Simulation summary

* rhombohedral YSc6N7 (R-3m, No. 166): PET-OMAD-S+D3(BJ) (machine-learned potential) cell volume (hexagonal axes, Z = 3) 474.1 Å³
* trigonal Ba2SrAs2 (P-3m1, No. 164): PBEsol cell volume 174.9 Å³, number of formula units Z 1
* hexagonal VS (P63/mmc, No. 194): r²SCAN+rVV10 cell volume (4 atoms) 61.84 Å³
* rhombohedral Au3K3Sb2 (R-3m, No. 166): PBEsol cell volume (hexagonal axes) 707.1 Å³, number of atoms in the cell 24, volume per atom 29.46 Å³
* Ca3HfRh8 (P3m1): MACE-MPA-0 (machine-learned potential) cell volume (Z = 1) 211.1 Å³
* rhombohedral Ru4CSi3 (R3, No. 146): r²SCAN cell volume (hexagonal axes) 301.4 Å³, number of atoms in the cell 24, volume per atom 12.56 Å³
* trigonal AlInScN3 (P3m1, No. 156): PET-OMat-S (machine-learned potential) cell volume (Z = 1) 65.98 Å³, volume per atom 11.00 Å³
* NiVF6 (R-3): BEEF-vdW (remark: not the ground state) cell volume (hexagonal axes, 24 atoms) 306.0 Å³, volume per atom 12.75 Å³
* tetragonal PtMg8Sr (P4/m, No. 83): r²SCAN cell volume (10 atoms) 234.5 Å³
* monoclinic Cu3NiCo (Cm, No. 8): r²SCAN cell volume (Z = 6) 334.0 Å³
* rhombohedral Zn2Mg3Se5 (R-3m, No. 166): SOGGA cell volume (hexagonal axes, 30 atoms) 578.3 Å³
* tetragonal TcBa4O6 (P4/mmm, No. 123): r²SCAN cell volume 390.3 Å³, number of formula units Z 2